Computed values

We ran DFT (r2SCAN) on monoclinic TaV$_2$Te$_6$ in C2/m (remark: With all its spins parallel, the crystal lies 4.1 meV per spin above this order in r2SCAN+rVV10, which is far less than in the model. So its spins don't follow the model, and none of these values can be relied on) and found that its mean-field critical temperature is 478 K and its spin-wave bandwidth is 198 meV.

When orthorhombic VIrP in Pnma is calculated with DFT (r2SCAN), the mean-field critical temperature is 943 K, the paramagnetic Curie temperature θ$_p$ is -774 K and the spin-wave bandwidth is 288 meV.

We ran r²SCAN+U on monoclinic MgVSi$_2$O$_6$ in C2/c and found that its mean-field critical temperature is 323 K, its paramagnetic Curie temperature θ$_p$ is -324 K, its spin-wave bandwidth is 56 meV, its maximum magnon propagation speed is 22 km/s and its lowest magnon velocity is 2.6 km/s.

We ran r²SCAN+U on fairfieldite (Ca$_2$Mn(PO$_4$)$_2$·2H$_2$O) and found that its mean-field critical temperature is 5.2 K, its paramagnetic Curie temperature θ$_p$ is -5.1 K, its spin-wave bandwidth is 0.54 meV, its maximum magnon propagation speed is 0.44 km/s and its lowest magnon velocity is 0.04 km/s.

We ran DFT (r2SCAN) on C14 ZrV$_2$ and found that its mean-field critical temperature is 441 K, its paramagnetic Curie temperature θ$_p$ is -173 K and its spin-wave bandwidth is 361 meV.

We ran DFT (r2SCAN) on cubic Cs$_2$LiCr(CN)$_6$ in Fm$\bar{3}$m and found that its mean-field critical temperature is 4.0 K, its paramagnetic Curie temperature θ$_p$ is -12 K, its spin-wave bandwidth is 1.4 meV and its maximum magnon propagation speed is 1.1 km/s.

We ran DFT (r2SCAN) on tetragonal Ti$_2$MnPtC in P4/mmm and found that its mean-field critical temperature is 772 K.

We ran DFT (r2SCAN) on orthorhombic SrMg$_{14}$VO$_{16}$ in Pmmm and found that its mean-field critical temperature is 146 K, its paramagnetic Curie temperature θ$_p$ is -145 K, its spin-wave bandwidth is 26 meV and its maximum magnon propagation speed is 17 km/s.

We ran DFT (r2SCAN) on cubic Ta$_3$FeAl$_2$C in Fd$\bar{3}$m and found that its mean-field critical temperature is 390 K, its paramagnetic Curie temperature θ$_p$ is -628 K and its spin-wave bandwidth is 282 meV.

We ran DFT (r2SCAN) on monoclinic V$_2$WS$_6$ in C2/m and found that its mean-field critical temperature is 353 K, its spin-wave bandwidth is 314 meV and its maximum magnon propagation speed is 86 km/s.

We ran DFT (r2SCAN) on SrFeAl4 in Pmma and found that its mean-field critical temperature is 300 K, its paramagnetic Curie temperature θ$_p$ is 154 K, its spin-wave bandwidth is 147 meV and its maximum magnon propagation speed is 37 km/s.

When C7H5CuN3O2 in Pnma is calculated with r²SCAN+rVV10, the mean-field critical temperature is 66 K, the paramagnetic Curie temperature θ$_p$ is 66 K and the spin-wave bandwidth is 68 meV.